PBE0 predicts that rhombohedral KAsF6 has a total magnetic moment per atom of 0.00 μB/atom.

r2SCAN meta-GGA gives Al2RaS4 (I422) a total magnetic moment per atom of 0.00 μB/atom.

r2SCAN meta-GGA predicts that CdZnC2O6 (R-3) has a total magnetic moment per atom of 0.00 μB/atom.

r2SCAN meta-GGA gives TiPb3O6 (R3) a total magnetic moment per atom of 0.00 μB/atom.

DFT (PBEsol) gives IrBaRbH6 (F-43m) a total magnetic moment per atom of 0.00 μB/atom.

r2SCAN meta-GGA gives Ca2C (Fm-3m) a total magnetic moment per atom of 0.00 μB/atom.

HSE06 hybrid DFT predicts that Y2WSiO8 (I-4) has a total magnetic moment per atom of 0.00 μB/atom.

DFT (PBEsol) predicts that Ni2PdFe (Pmm2) (+1.5% shear strain between [010] and [100]) has a total magnetic moment per atom of 1.15 μB/atom.

DFT (PBE) gives VZrC (P4/nmm) a total magnetic moment per atom of 0.00 μB/atom.

r2SCAN+rVV10 predicts that Nb2Ti6Se (P-62m) has a total magnetic moment per atom of 0.00 μB/atom.

r2SCAN+rVV10 predicts that AlN (F-43m) has a total magnetic moment per atom of 0.00 μB/atom.

HSEsol gives Au3TlSe2 (P-3m1) a total magnetic moment per atom of 0.00 μB/atom.

r2SCAN+D4 predicts that (CH3OCl)(HCl) (P2_1) has a total magnetic moment per atom of 0.00 μB/atom.

vdW-DF-cx predicts that SnMg2Cl6 (P-31m) has a total magnetic moment per atom of 0.00 μB/atom.

DFT (PBEsol) predicts that CoNiAl2 (P4/mmm) has a total magnetic moment per atom of 0.11 μB/atom.

r2SCAN meta-GGA predicts that anti-Ruddlesden–Popper Ba4As2O has a total magnetic moment per atom of 0.00 μB/atom.

r2SCAN meta-GGA gives V2NaSe4 (P2_1/m) (remark: the magnetic order is undecided) a total magnetic moment per atom of 0.43 μB/atom.

r2SCAN meta-GGA predicts that Pd5TlSe (P4/mmm) has a total magnetic moment per atom of 0.00 μB/atom.

r2SCAN+rVV10 predicts that MgFeO3H (P-3m1) has a total magnetic moment per atom of 0.00 μB/atom.

r2SCAN meta-GGA predicts that As3P (R3) has a total magnetic moment per atom of 0.00 μB/atom.

HSE06+D3 gives BiGaTe2Se (P3m1) a total magnetic moment per atom of 0.00 μB/atom.

r2SCAN+rVV10 predicts that CsCuMnTe2 (I-4m2) has a total magnetic moment per atom of 0.00 μB/atom.

r2SCAN+rVV10 gives MnEuSbF (P4/nmm) a total magnetic moment per atom of 0.00 μB/atom.

r2SCAN meta-GGA gives Ir15Mo4U (R-3m) a total magnetic moment per atom of 0.00 μB/atom.

DFT (PBE) gives Sr2BiScO6 (P21/c) a total magnetic moment per atom of 0.00 μB/atom.

r2SCAN+D4 gives GeH (P6_3mc) a total magnetic moment per atom of 0.00 μB/atom.

r2SCAN meta-GGA predicts that Mn2Mg3LiTe6 (P-4m2) (remark: the magnetic order is undecided) has a total magnetic moment per atom of 0.75 μB/atom.

r2SCAN+D4 gives PtS2Cl6 (P-1) a total magnetic moment per atom of 0.00 μB/atom.

DFT (PBE) predicts that W3Ti (Fm-3m) has a total magnetic moment per atom of 0.00 μB/atom.

r2SCAN+D4 predicts that SbCOI3 (P4mm) has a total magnetic moment per atom of 0.00 μB/atom.

r2SCAN+U gives Ce2U5O13 (C2) (remark: the magnetic order is undecided) a total magnetic moment per atom of 0.60 μB/atom.

r2SCAN meta-GGA predicts that In3Hg (Pm-3m) has a total magnetic moment per atom of 0.00 μB/atom.